trigonal AlGa3N2As2 in P3m1 by DFT-r2SCAN -> lowest optical phonon frequency at Γ (imaginary shown as negative) 55.27 cm^-1
monoclinic C7H9BrCuN in C2/c by r2SCAN+rVV10 shifted to the HSE06 gap -> index of refraction at 589 nm approximately perpendicular to the bc-plane 1.70, refractive index for 589 nm light polarised parallel to the b-axis 1.94, n(589 nm) at 8° from c 1.96
tetragonal Tl3BiCl6 in P42/m by r2SCAN shifted to the HSE06 gap + SOC -> refractive index n (λ → ∞) 2.21, electronic contribution to the dielectric constant 4.88, refractive index at a wavelength of 589 nm 2.35, zero-frequency electronic birefringence Δn(0) 0.040, Δn(589 nm) 0.047, Abbe number Vd 10
trigonal NaSrRhF6 in P312, +1.6% (0001) biaxial strain by DFT-PBEsol (remark: doubtful) -> electron band mass 4.60 m_0
Cu2MoSe4 in P-42m, interstitial Se by DD-RSH-CAM -> (0/+) level relative to the valence band maximum 0.63 eV, donor ionization energy (0/+) 0.99 eV
monoclinic Ag2ZnSiS2Se2 in C2 by DFT-r2SCAN -> formation enthalpy -0.51 eV/atom
orthorhombic Eu2Si5N8 in Pmn21 by DFT-HSE06 -> calculated min. direct gap 2.51 eV
monoclinic KLaSn2O6 in C2/m by DFT-HSE06 -> electron band mass 0.46 m_0
EuFeTeO6 in P-31c, at 300 K by r2SCAN+U -> lattice component of thermal conductivity (κl) 5.8 W/(m·K), isotopically pure lattice thermal conductivity 5.8 W/(m·K), lattice thermal conductivity including grain-boundary scattering (100 nm grains) 4.3 W/(m·K), thermal diffusivity of the lattice 2.4 mm²/s, CV per unit volume 2.44 MJ/(m³ K), heat-capacity-weighted mean anharmonic linewidth relative to frequency (%) 1.5
rhombohedral BaCa3(CO3)4 in R32 by DFT-r2SCAN (remark: elastically unstable) -> elastic constant C11 118 GPa, elastic constant C12 87.1 GPa, elastic constant C13 55.4 GPa, elastic constant C33 76.1 GPa, elastic constant C44 17.3 GPa, elastic constant C14 29.6 GPa
Au5Ge in C2/m by DFT-PBEsol -> incompressibility 150 GPa
AlP1−xAsx (x = 0.754) in F-43m, random alloy by DFT-r2SCAN -> volume 22.3 A^3/atom